compound	symmetry	system	method	bulk modulus [GPa]	measured
BaMg₂(PO₄)₂	P3̄, #147	-	DFT-r2SCAN	74	-
ordered Zr₀.₅Ti₀.₅VO₃	R3, #146	-	r2SCAN+U	175	-
ordered Mg₀.₇Zn₀.₃F₂	Pmn2₁, #31	-	DFT-r2SCAN	107	-
V₂WFe₄Ga	Pmmm, #47	-	DFT-PBEsol	245	-
Y₂Ti₂O₅Se₂	I4/mmm, #139	-	DFT-r2SCAN	78	-
ScB₂	P6/mmm, #191	using the AlB₂ cell parameters	DFT-PBEsol	337	-
ThMgAsN	P4/nmm	-	DFT-r2SCAN	77	-
Sc₂Cr₃O₁₂	R3̄, #148	-	r2SCAN+rVV10	18	-
Li₂Pt₂Sn	P3̄m1, #164	-	r2SCAN+rVV10	78	-
cubic SrF2	Fm-3m	-	AFQMC	74	bulk modulus 69 GPa
Ruddlesden-Popper Sr₃Fe₂O₆	-	-	r2SCAN+U	122	-
Zr₂V₃Ru	P6₃/mmc, #194	-	DFT-r2SCAN	162	-